Simulation summary

crystal & system & theory & Seebeck coefficient at 900 K (doping 1e+18 per cm³) [μV/K] & Seebeck coefficient at 900 K (doping 1e+19 per cm³) [μV/K] & Seebeck coefficient at 900 K (doping 1e+20 per cm³) [μV/K] & Seebeck coefficient at 900 K (doping 1e+21 per cm³) [μV/K] \\
\hline
2H-copper(I) aluminate & electrons in the conduction band & HSE06 + spin-orbit coupling & -651 & -454 & -269 & -147 \\